First-principles data

formula; symmetry; functional; result
intermetallic TaZnAl₂; I4/mmm; r²SCAN; "unit-cell volume 124.9 Å³; number of atoms in the cell 8"
GeIr₂Si₃Ti₄; Amm2; MACE-MPA-0 (machine-learned potential); "conventional cell volume 294.6 Å³; number of formula units Z 2"